PdBa2Se (space group R-3m); rMS-RPBEl; unit cell volume (hexagonal axes, Z = 3): 442.4 Å³
In2H2O2SeS (space group Pm); SevenNet-0 (machine-learned potential); unit cell volume: 136.1 Å³; number of formula units Z: 1; volume per atom: 17.02 Å³
CS2 (space group Pa-3); r2SCAN+rVV10; unit cell volume: 312.0 Å³; number of atoms in the cell: 12
Sc4HfRu (space group P4/mmm); optB88-vdW; unit cell volume (6 atoms): 128.8 Å³; volume per atom: 21.46 Å³
1T-VSe2; MS2; unit cell volume: 65.31 Å³; number of formula units Z: 1; volume per atom: 21.77 Å³
MgSiP2 (space group P41212); r2SCAN; unit cell volume (16 atoms): 345.1 Å³; volume per atom: 21.57 Å³
NOCl2 (space group P21); r2SCAN+D4; unit cell volume (16 atoms): 353.4 Å³; volume per atom: 22.09 Å³
Ni6ZrSi6 (space group P6/mmm); PET-OMat-S (machine-learned potential); unit cell volume: 160.1 Å³; number of atoms in the cell: 13
AuAg5La4 (space group Amm2); r2SCAN; unit cell volume: 525.0 Å³; number of atoms in the cell: 20; volume per atom: 26.25 Å³
ScAlN2 (space group R-3m); PET-MAD-S 1.6 (machine-learned potential); unit cell volume (hexagonal axes): 117.0 Å³; number of formula units Z: 3; volume per atom: 9.749 Å³
Pt8Ta (space group I4/mmm); PBEsol; unit cell volume: 272.8 Å³; number of formula units Z: 2
CoB (space group Cmcm); LDA; unit cell volume: 59.40 Å³; number of atoms in the cell: 8
MgRhNi2C (space group P4/mmm); AM05; unit cell volume (5 atoms): 57.28 Å³; volume per atom: 11.46 Å³
Ir3CaSrO8 (space group R3m); MACE-MPA-0 (machine-learned potential); unit cell volume (hexagonal axes, 39 atoms): 543.7 Å³; volume per atom: 13.94 Å³
Pt5FeI12 (space group I-4m2); r2SCAN+rVV10; unit cell volume (36 atoms): 1309 Å³
GaSe (space group P-6m2); r2SCAN+rVV10; unit cell volume (Z = 4): 196.2 Å³; volume per atom: 24.52 Å³